{"compound": "In₄PtPdNa₂", "space_group": "Amm2, No. 38", "method": "r2SCAN", "DOS(EF) [per eV per atom]": 0.37}
{"compound": "LaTa2Fe9", "space_group": "R-3m", "method": "r2SCAN", "DOS(EF) [per eV per atom]": 0.65}
{"compound": "Zn₄FeSc₅", "space_group": "P4/mmm, No. 123", "method": "r2SCAN", "DOS(EF) [per eV per atom]": 0.84}
{"compound": "NiCu₂Se₃", "space_group": "Cc, No. 9", "method": "r2SCAN", "DOS(EF) [per eV per atom]": 0.63}
{"compound": "Cu₄MgCa₂", "space_group": "I4/mcm, No. 140", "method": "r2SCAN", "DOS(EF) [per eV per atom]": 0.37}
{"compound": "La4SbSeS2", "space_group": "P2/m", "method": "r2SCAN+rVV10", "DOS(EF) [per eV per atom]": 0.44}
{"compound": "SnNi₂Dy₂", "space_group": "P4/mbm, No. 127", "method": "r2SCAN", "DOS(EF) [per eV per atom]": 0.55}
{"compound": "CrV₇", "space_group": "I4/mmm, No. 139", "method": "r2SCAN", "DOS(EF) [per eV per atom]": 1.50}
{"compound": "Y8SbAs3Te4", "space_group": "R-3m", "method": "r2SCAN+rVV10", "DOS(EF) [per eV per atom]": 0.38}
{"compound": "Heusler AlTiPd₂", "space_group": "Fm3̄m, No. 225", "method": "r2SCAN", "DOS(EF) [per eV per atom]": 0.82}
{"compound": "AmCuBaSe₃", "space_group": "Cmcm, No. 63", "method": "r2SCAN+rVV10", "DOS(EF) [per eV per atom]": 0.46}
{"compound": "HfCr₂Li₃S₆", "space_group": "C2/m, No. 12", "method": "r2SCAN", "DOS(EF) [per eV per atom]": 0.42}
{"compound": "La2IrSi3", "space_group": "P6/mmm", "method": "r2SCAN", "DOS(EF) [per eV per atom]": 0.33}
{"compound": "CuCaSrSe₃", "space_group": "Cmcm, No. 63", "method": "r2SCAN+rVV10", "DOS(EF) [per eV per atom]": 0.66}
{"compound": "MnCo₂Ge", "space_group": "P4/mmm, No. 123", "method": "r2SCAN", "DOS(EF) [per eV per atom]": 0.32}
{"compound": "In₆ZnMg₅", "space_group": "Immm, No. 71", "method": "r2SCAN", "DOS(EF) [per eV per atom]": 0.36}
{"compound": "Ta2Rh6B", "space_group": "Fm-3m", "method": "r2SCAN", "DOS(EF) [per eV per atom]": 0.53}
{"compound": "Ga₂Cu₉Y", "space_group": "I4₁/amd, No. 141", "method": "r2SCAN", "DOS(EF) [per eV per atom]": 0.45}
{"compound": "Al₂CrTa₃C", "space_group": "Fd3̄m, No. 227", "method": "r2SCAN", "DOS(EF) [per eV per atom]": 0.29}
{"compound": "SnPd₂Sb", "space_group": "Pmma, No. 51", "method": "r2SCAN", "DOS(EF) [per eV per atom]": 0.37}
{"compound": "MoPtSi", "space_group": "Pnma", "method": "r2SCAN", "DOS(EF) [per eV per atom]": 0.41}
{"compound": "Ru₃VTa₄", "space_group": "P4/mmm, No. 123", "method": "r2SCAN", "DOS(EF) [per eV per atom]": 0.50}
{"compound": "In₃Pd₂Mg₈", "space_group": "Cmmm, No. 65", "method": "r2SCAN", "DOS(EF) [per eV per atom]": 0.34}
{"compound": "Zn₃Mg₆La₂", "space_group": "P6̄2m, No. 189", "method": "r2SCAN", "DOS(EF) [per eV per atom]": 0.56}